V3ZnN2 (vanadium zinc nitride) (space group P6_3/mmc) by PET-MAD-S 1.6 (machine-learned potential) -> Voigt–Reuss–Hill shear modulus 101.5 GPa, aggregate Young's modulus Y (VRH) 255.2 GPa, C11 298.3 GPa, C12 99.45 GPa, C13 120.2 GPa, C33 303.6 GPa